DFT results

## ε-ZrH<sub>2</sub> (space group No. 139)
r2SCAN results
phonon-limited resistivity at 300 K: 15.3 μΩ cm

## CsAgSnF<sub>6</sub> (space group No. 149)
HSE06 results
calculated band gap: 4.64 eV

## sphalerite-type CdSe, (111) in-plane biaxial strain of +2.4%
PBE0@PBE results
calculated smallest direct gap: 1.840 eV
experiment: unstrained CdSe (zincblende, F-43m): band gap = 1.7 eV (300 K)

## Sr<sub>2</sub>Cd (space group No. 139)
r2SCAN results
density: 3.94 g/cm³
energy above competing phases: -4 meV/atom
cohesive energy: 1.79 eV/atom
states at Fermi level: 0.82 per eV per atom

## high quartz (SiO<sub>2</sub>), +2.4% (0001) biaxial strain, out-of-plane dimension fixed
PBE results
energy relative to the unstrained cell: 13.28 meV/atom
mean in-plane stress, positive in tension: 6.457 GPa

## VO(OH) (space group Pmn21)
r2SCAN+rVV10 results
shear modulus: 92 GPa
Young's modulus: 231 GPa

## Li<sub>2</sub>AlCrO<sub>4</sub> (space group No. 166)
r2SCAN+U results
largest atomic moment: 2.37 μB
magnetisation: 0.00 T
lead of parallel spins over the best other order: -110 meV per magnetic atom

## GaCu (space group No. 156)
LDA results
energy of formation: 0.05 eV/atom